Simulation summary

compound, space group, functional, result
Sr3VO4N, "P2_1/c, No. 14", DFT (r2SCAN), cell volume 555.8 Å³; number of formula units Z 4; volume per atom 15.44 Å³
ZnLa5S8, "I-4, No. 82", DFT-PBEsol, cell volume (28 atoms) 631.5 Å³
SrTa2As2O11, "Cm, No. 8", hybrid DFT (HSE06), cell volume 474.3 Å³; number of formula units Z 2
Ag2O3, "Fdd2, No. 43", PET-OMAD-S (machine-learned potential), cell volume 492.0 Å³; number of atoms in the cell 40
CdZn2O3, "P3m1, No. 156", DFT-PBEsol, cell volume 157.0 Å³; number of atoms in the cell 12; volume per atom 13.08 Å³
Ba3Ga3Al2Si, "P-6m2, No. 187", DFT (r2SCAN), cell volume 260.6 Å³; number of atoms in the cell 9
Ca2ZnAs2, "Cmc2_1, No. 36", r²SCAN+rVV10, cell volume 467.8 Å³; number of atoms in the cell 20
In3GaAs3Sb, "Pm, No. 6", AM05, cell volume 228.5 Å³; number of atoms in the cell 8
orthorhombic Ag2SO4, Fddd, HSE06+D3, cell volume 757.7 Å³; number of formula units Z 8
NaCl-type YbP, -, HSE06+D3, cell volume (8 atoms) 164.2 Å³
RbKAuP, "P2_1/m, No. 11", rev-vdW-DF2, cell volume 233.3 Å³; number of formula units Z 2
CoAgAl2, "P4/mmm, No. 123", DFT-PBE, cell volume (Z = 1) 56.59 Å³